{"compound": "tetragonal Ir-Rh-Co-Ni compound Ir2RhCo4Ni", "space_group": "P4/mmm, #123", "method": "PBEsol", "enthalpy of formation [eV/atom]": 0.06}
{"compound": "F-43m ThNiSn(110)/Pnma Sb2S3(100) junction", "method": "r²SCAN+rVV10", "work of separation [J m-2]": 1.81, "shortest interatomic distance across the interface [angstrom]": 2.26, "interfacial dipole shift [eV]": -0.92}
{"compound": "orthorhombic silver indium telluride (AgInTe2)", "space_group": "Pmn2_1, #31", "measured": "AgInTe2 (chalcopyrite, I-42d): bulk modulus 29.6 GPa", "method": "PET-OMat-S (machine-learned potential)", "bulk modulus K [GPa]": 34}
{"compound": "orthorhombic Cr-Ru-Ir compound CrRuIr2", "space_group": "Pmm2, #25", "method": "r2SCAN", "mean atomic spin moment of chromium including its induced spin density [μ_B]": 1.31}
{"compound": "tetragonal strontium aluminum germanide (SrAl3Ge)", "space_group": "I4mm, #107", "method": "r2SCAN", "ρλ figure of merit along the worst transport axis [×10⁻¹⁶ Ω m²]": 23.6}
{"compound": "SbSe2", "space_group": "C2/m", "system": "Br on Se's site, site 4i at 0.35 0 0.4", "method": "HSE06", "remark": "further charges may be stable", "charge-state transition level (+1/−1) referenced to the VBM [eV]": 1.16, "charge-state transition level (+1/−1) under the CBM [eV]": 0.05}
{"compound": "monoclinic Ca2SiF8", "space_group": "C2/m, #12", "method": "r²SCAN shifted to the HSE06 gap", "direct absorption onset at α = 1 μm⁻¹ [eV]": 9.77, "calculated absorption edge offset above Eg [eV]": 0.20, "direct absorption onset at α = 10 μm⁻¹ [eV]": 10.92, "α_direct at λ = 589 nm [per μm]": 0.00, "limiting efficiency of a 0.5-micrometre-thick solar cell based on the direct absorption spectrum [%]": 0.0}
{"compound": "hexagonal scandium vanadium boride (ScV3B8)", "space_group": "P6/mmm, #191", "method": "r2SCAN", "remark": "metallic, and in good metals electrons carry most of the heat", "electronic thermal conductivity from the Wiedemann–Franz law at 300 K [W/m·K]": 59, "Pugh ratio (K/G)": 1.05, "longitudinal sound velocity [km/s]": 11.2, "shear-wave speed cs [km/s]": 7.28, "average acoustic velocity [km/s]": 7.99, "Debye temperature [K]": 1177, "lower limit of lattice thermal conductivity [W/m·K]": 3.5}